Simulation summary

According to EAM (force field), intermetallic Pd3AgCu2 (space group P-3m1, no. 164) has a unit cell volume of 85.89 Å³, a number of formula units Z of 1 and a volume per atom of 14.31 Å³.
At the PET-OMat-S (machine-learned potential) level, NbMoN (space group P4/nmm) shows a unit cell volume of 75.98 Å³, a number of formula units Z of 2 and a volume per atom of 12.66 Å³.
At the r2SCAN level, potassium lithium selenide (KLiSe) (space group P4/nmm, no. 129) shows a unit cell volume (Z = 2) of 145.7 Å³.
At the r2SCAN+rVV10 level, Y7HgS5 (space group Cmcm) shows a unit cell volume (Z = 4) of 1185 Å³.
According to WC, face-centered cubic Pd has a unit cell volume (4 atoms) of 58.77 Å³ and a volume per atom of 14.69 Å³.
According to vdW-DF-cx, hafnium selenide (HfSe2) (space group R-3m, no. 166) has a unit cell volume (hexagonal axes) of 225.3 Å³ and a number of atoms in the cell of 9.
At the PBEsol level, intermetallic CaIn5Pb2 (space group P4/mmm, no. 123) shows a unit cell volume of 213.5 Å³ and a number of formula units Z of 1.
At the r2SCAN level, Nb2WCo4Pt (space group Pmmm) shows a unit cell volume of 105.9 Å³ and a number of formula units Z of 1.
At the PET-OMat-S (machine-learned potential) level, LuSeO3F (space group P-1, no. 2) (remark: doubtful) shows a unit cell volume of 193.3 Å³, a number of formula units Z of 2 and a volume per atom of 16.11 Å³.
At the PBEsol level, intermetallic NiCu (space group Amm2, no. 38) shows a unit cell volume of 43.19 Å³ and a number of atoms in the cell of 4.
At the r2SCAN level, silver cobalt oxide (AgCoO2) (space group P63/mmc, no. 194) shows a unit cell volume (16 atoms) of 173.9 Å³.
At the r2SCAN+D3 level, wurtzite MgTe (space group P63mc, no. 186) shows a unit cell volume (4 atoms) of 132.9 Å³.
At the r2SCAN level, NaAg2YF6 (space group C2/m) shows a unit cell volume (Z = 2) of 298.8 Å³.
At the PBEsol level, intermetallic Y3NiGa3Sn2 (space group P-62m, no. 189) shows a unit cell volume (Z = 1) of 188.1 Å³ and a volume per atom of 20.90 Å³.
At the PBEsol level, molybdenum iridium silicide (MoIrSi) (space group Imma, no. 74) shows a unit cell volume (Z = 4) of 167.2 Å³.
At the r2SCAN level, LaMg9Ag2 (space group I41/amd) shows a unit cell volume of 1089 Å³, a number of formula units Z of 4 and a volume per atom of 22.69 Å³.